Simulation summary

Q: What does r2SCAN, harmonic give for Al18 B1 In17 P36 (space group Pm) (element: B)?
A: The zero-point energy EZP from r2SCAN phonons is 48.7 meV/atom, the DFT (r2SCAN) vibrational entropy at T = 298 K is 1829 J/(mol K), the centroid of the B-projected phonon DOS calculated with r2SCAN is 489 cm-1 and the average force constant of the B atoms from the r2SCAN meta-GGA is 160 N/m.

Q: What does r2SCAN+rVV10, harmonic give for Si1 Te2 (space group R3)?
A: The zero-point energy EZP from r2SCAN phonons is 31.4 meV/atom and the DFT (r2SCAN) vibrational entropy at T = 298 K is 120.6 J/(mol K).

Task: estimate the r2SCAN+rVV10, harmonic result for Be5 S1 Se4 (space group R3m).
Answer: zero-point energy EZP from r2SCAN phonons 64.0 meV/atom and DFT (r2SCAN) vibrational entropy at T = 298 K 202 J/(mol K)